At the r2SCAN meta-GGA level, Cd3O2S in Cc (remark: without LO-TO splitting) shows a top zone-centre optical mode of 449 cm⁻¹.
At the r²SCAN+U level, Sr2Pb2ErCu3O8 in P4/mmm shows an average net Bader charge per Sr atom of 1.61 e, an average net Bader charge per Pb atom of 1.17 e, an average net Bader charge per Er atom of 2.20 e, an average net Bader charge per Cu atom of 0.91 e and an average net Bader charge per O atom of -1.31 e.
At the r²SCAN shifted to the HSE06 gap level, cubic Ca4Sb6O19 in No. 197 shows an energy at which direct absorption first reaches 10 per micrometre of 5.60 eV, a linear absorption coefficient (direct transitions, 589 nm) of 0.00 per μm and a theoretical maximum power conversion efficiency of a 0.5 μm thick solar cell from direct absorption of 0.0 %.
According to r2SCAN meta-GGA, tetragonal W2B in No. 140 has a ρ_calc of 17.11 g/cm^3, a formation energy ΔEcp relative to the most competing phases of -16 meV per atom, a cohesive energy of 7.64 eV per atom and a DOS(EF) of 0.54 per eV per atom. Experiment gives it a density of 17.14 g/cm³ (γ, tetragonal).
At the r²SCAN+rVV10 with HSE06 band edges level, a magnesium vacancy (VMg) in tetragonal Mg2HgCdSe4 in No. 121 (remark: further charges may be stable) shows an ε(2+/0) − Ev of 0.53 eV, an Ec − ε(2+/0) of 1.45 eV, an ε(-/2-) − Ev of 1.15 eV and an Ec − ε(-/2-) of 0.83 eV.
According to r²SCAN+rVV10, tetragonal ZrNbBi in No. 139 has a bulk modulus K of 117 GPa.
At the r²SCAN with spin–orbit coupling level, valence-band holes in trigonal Ca3P6O6N8 in No. 147 shows a thermoelectric power (TEP) at 300 K with doping of 1e+18 per cubic centimetre of 613 μV K⁻¹, a thermoelectric power (TEP) at 300 K with doping of 1e+19 per cubic centimetre of 415 μV K⁻¹, a thermoelectric power (TEP) at 300 K with doping of 1e+20 per cubic centimetre of 220 μV K⁻¹ and a thermoelectric power (TEP) at 300 K with doping of 1e+21 per cubic centimetre of 53 μV K⁻¹.
At the r2SCAN meta-GGA level, the tetragonal LiGa2Al (201) surface in No. 123 shows a surface energy γ of 0.76 J/m^2.
At the r2SCAN meta-GGA level, tetragonal BaFe4B4 in No. 86 shows a maximum spin moment within an atomic sphere of 2.08 μB and a ΔE (lowest non-altermagnetic order minus lowest altermagnetic order) of -66 meV per magnetic atom.
At the r²SCAN+rVV10 level, orthorhombic Bi2CuZrS5 in No. 36 shows a density of states at the Fermi energy of 0.23 per eV per atom.
According to r²SCAN+rVV10, TlAgCuBr3 in P21/m has a V/N of 26.9 A^3/atom.
According to r²SCAN shifted to the HSE06 gap with spin–orbit coupling, K2UO3S in Immm has a refractive index n along [100] at λ = 589 nm of 1.99, a b-axis refractive index at 589 nm of 2.20 and an index of refraction for c-polarized light (589 nm) of 1.88.
According to r2SCAN meta-GGA, monoclinic Zn2PdF8 in No. 12 has an E above hull of 58 meV per atom, a cohesive energy of 3.31 eV per atom and a ρ_calc of 4.96 g/cm^3.
According to r²SCAN with spin–orbit coupling, electrons in Bi2GeO5 in Cmc21 has a thermoelectric power (TEP) at 600 K with doping of 1e+18 per cubic centimetre of -539 μV K⁻¹, a thermoelectric power (TEP) at 600 K with doping of 1e+19 per cubic centimetre of -343 μV K⁻¹, a thermoelectric power (TEP) at 600 K with doping of 1e+20 per cubic centimetre of -162 μV K⁻¹ and a thermoelectric power (TEP) at 600 K with doping of 1e+21 per cubic centimetre of -29 μV K⁻¹.
According to PET-OMAD-S (machine-learned potential), monoclinic Mg2Pb2PAs3 in No. 5 has a bulk modulus K of 45 GPa.
According to r²SCAN+U+rVV10, K2CoBr5 in I4mm has an in-plane (ab) hole effective mass of 0.39 m_e and a hole effective mass along [001] of 1.3 m_e.
At the r²SCAN+rVV10 level, trigonal Li2SrCaSb2 in No. 164 shows an in-plane (ab) hole effective mass of 0.63 m_e and a hole effective mass along [001] of 0.11 m_e.
According to DFT (PBEsol), the orthorhombic Sr2CdO3 (010) surface in No. 71 (d_slab = 10.1 Å) has a theoretical Eg^dir of 2.104 eV.
At the r²SCAN+U+rVV10 level, orthorhombic KVCl5 in No. 44 shows a V–Cl nearest-neighbor distance of 2.18 Å and a K–Cl nearest-neighbor distance of 3.12 Å.
According to r2SCAN meta-GGA, the (010) surface of ThMnCo4 in Cmmm has a surface energy γ of 1.71 J/m^2.
According to derived from AMSET without the carriers' screening of phonons (r²SCAN's bands fitted to HSE06's, with spin-orbit coupling), and from the phonons' Boltzmann equation (r²SCAN+U), triclinic Ca3Cu2(AsO4)4 in No. 1 has an n-type zT_max at 900 K with κ_lat extrapolated from 300 K of 0.0057.
At the HSE06+D3(BJ) level, BiBr3 in R-3 shows a formation energy per atom of -0.98 eV per atom. In the lab, BiBr3 (P21/c) shows a formation enthalpy of -276.1 kJ/mol (298 K).
At the HSE06 hybrid DFT level, monoclinic NbW2Mo8 in No. 12 (ε_biax = -2.4% in the (010) plane) shows a DOS within ~0.4 eV of EF of 0.400 states/eV per atom, an energy difference ΔE with respect to the unstrained lattice of 34.93 meV per atom and a mean in-plane normal stress in the tension-positive convention of -15.35 GPa.
According to r²SCAN+rVV10, monoclinic ThZrSe6 in No. 6 has a total magnetic moment per atom of 0.00 Bohr magnetons per atom.
At the r2SCAN meta-GGA level, orthorhombic LiInS2 in No. 33 shows a gravimetric heat capacity at constant volume (298 K) of 0.475 J/(g K).
At the HSE06 hybrid DFT level, triclinic Al2Si2O7 in No. 2 shows a theoretical minimum direct energy gap of 7.74 eV.
At the r2SCAN meta-GGA level, a random mixed crystal of RhIn0.267Al0.733 in No. 221 shows an energy of mixing of 55.9 meV per atom, an interaction parameter Ω of 0.572 eV per shared site, a ρ_calc of 9.01 g/cm^3 and a (V − V_Vegard)/V_Vegard of 0.8 %.
According to r2SCAN meta-GGA, orthorhombic Sr3Pt2Ga3 in No. 63 has an ωp of 3.00 eV, a vF,rms of 4.11 ×10⁵ m/s, a figure of merit ρ0λ of 24.2 ×10⁻¹⁶ Ω m², a plasma frequency along the direction where it is lowest of 1.73 eV, an ωp,max of 4.41 eV and a figure of merit ρλ along the optimal transport axis of 11.3 ×10⁻¹⁶ Ω m².
According to r²SCAN+rVV10, triclinic C4H12N6O3 in No. 2 has an average atomic basin volume of carbon from Bader analysis of 6.7 Å3, an average atomic basin volume of hydrogen from Bader analysis of 4.5 Å3, an average atomic basin volume of oxygen from Bader analysis of 15.8 Å3 and an average atomic basin volume of nitrogen from Bader analysis of 13.5 Å3.
At the r2SCAN meta-GGA level, hexagonal La3IrIn3Sn2 in No. 189 shows a bulk modulus K of 69 GPa.
At the r2SCAN meta-GGA level, monoclinic Hf8C2N3 in No. 12 shows a DOS at the Fermi level (SOC included) of 0.38 per eV per atom and a cohesive energy with SOC of 7.19 eV per atom.
At the r2SCAN meta-GGA level, orthorhombic TlCd3O4 in No. 31 shows an unscreened intraband plasma energy of 2.45 eV, a smallest eigenvalue of the unscreened plasma frequency tensor of 2.12 eV, a lowest plasmon energy ħω_pl of 1.20 eV, an interband absorption onset energy of 1.71 eV, a photon-energy span of the clear window above the plasmon of 0.50 eV and an αs (opaque sample) of 77 %.